ZnTa27WSi8N40 (R3m) was studied in DFT (r2SCAN), where its unit-cell volume (hexagonal axes, 231 atoms) equals 2499 Å³.